YSe2 (P4_2/mnm)
functional: r2SCAN
unit cell volume: 186.7 Å³
number of atoms in the cell: 6
volume per atom: 31.12 Å³

KAsClF3 (Pbca)
functional: r2SCAN
conventional cell volume (48 atoms): 925.0 Å³

Ta2VWC3 (Cm)
functional: r2SCAN
volume of the unit cell: 162.5 Å³
number of formula units Z: 2

SrCaPd (Pnma)
functional: PBE
cell volume V (12 atoms): 362.9 Å³

BaAg3Te3 (Immm)
functional: r2SCAN+rVV10
unit-cell volume: 837.2 Å³
number of atoms in the cell: 28

Au5Pt (P4/mmm)
functional: HSEsol
unit cell volume (Z = 1): 99.38 Å³
volume per atom: 16.56 Å³

Pb2SnGeCl8 (Pm)
functional: PET-OMat-S (machine-learned potential)
volume of the conventional unit cell: 363.2 Å³
number of atoms in the cell: 12

Al9Y3N2 (P-3m1)
functional: SevenNet-l3i5 (machine-learned potential)
unit cell volume (Z = 1): 258.8 Å³
volume per atom: 18.49 Å³

HgBe3F6 (Cm)
functional: r2SCAN+rVV10
unit cell volume (Z = 8): 1198 Å³

RbTlI2 (P4/mmm)
functional: r2SCAN+rVV10
unit-cell volume (4 atoms): 156.2 Å³
volume per atom: 39.06 Å³

Sr8Hg8OS15 (P1)
functional: HSEsol
cell volume: 921.3 Å³
number of atoms in the cell: 32
volume per atom: 28.79 Å³

NpSi3 (P4/mmm)
functional: MACE-MPA-0 (machine-learned potential)
unit cell volume: 64.85 Å³
number of formula units Z: 1

Ag2ZnSnS3Se (Cm)
functional: PET-OMAD-S+D3(BJ) (machine-learned potential)
unit-cell volume: 355.8 Å³
number of formula units Z: 2

YPt2B (P6_222)
functional: r2SCAN
unit cell volume (12 atoms): 195.4 Å³

YLuB2 (P-1)
functional: PBEsol
unit cell volume: 135.2 Å³
number of formula units Z: 2

Li2GaF5 (P4/mmm)
functional: r2SCAN
cell volume V (Z = 1): 107.9 Å³

Ni2P (I4/mcm)
functional: SevenNet-0 (machine-learned potential)
remark: doubtful
unit cell volume (Z = 4): 144.4 Å³
volume per atom: 12.03 Å³

MgO (P4_2/mnm)
functional: PBEsol
volume of the unit cell: 99.26 Å³
number of atoms in the cell: 8

NbPbC2 (P-3m1)
functional: PET-OMAD-S (machine-learned potential)
volume of the unit cell: 133.5 Å³
number of atoms in the cell: 8

MoSb (P6_3/mmc)
functional: SevenNet-l3i5 (machine-learned potential)
remark: doubtful: it relaxed to a cell whose proportions differ from the given one's by over 8%
unit cell volume: 86.62 Å³
number of formula units Z: 2

Ir3Ge (I4/mcm)
functional: PBEsol
conventional cell volume: 226.0 Å³
number of atoms in the cell: 16
volume per atom: 14.12 Å³

MgCr2O4 (Cmcm)
functional: LDA
unit-cell volume: 245.8 Å³
number of formula units Z: 4

Al2Si2SO5 (Cm)
functional: Hartree-Fock
unit cell volume (20 atoms): 234.6 Å³
volume per atom: 11.73 Å³

BeCd3Se2Te2 (Pmm2)
functional: SevenNet-l3i5 (machine-learned potential)
volume of the unit cell: 235.8 Å³
number of formula units Z: 1

Gd3Os (Pnma)
functional: r2SCAN
conventional cell volume (16 atoms): 437.1 Å³
volume per atom: 27.32 Å³

Ba3Al2Si2H4 (R-3m)
functional: r2SCAN+rVV10
cell volume (hexagonal axes): 684.1 Å³
number of formula units Z: 3

HgSnS2 (P4/mmm)
functional: vdW-DF2
unit cell volume (4 atoms): 103.4 Å³

Ca2CoO3 (Immm)
functional: PBEsol
conventional cell volume: 141.9 Å³
number of formula units Z: 2
volume per atom: 11.82 Å³

CsCl-type NiAl
functional: PBE
cell volume (Z = 1): 24.18 Å³
volume per atom: 12.09 Å³

TaP (I4_1md)
functional: HSE06
volume of the unit cell: 124.7 Å³
number of atoms in the cell: 8
volume per atom: 15.59 Å³

CoIrCuGe (F-43m)
functional: r2SCAN
conventional cell volume (16 atoms): 202.4 Å³

CuIn2PSe2 (I-4m2)
functional: PBEsol
unit-cell volume: 294.4 Å³
number of formula units Z: 2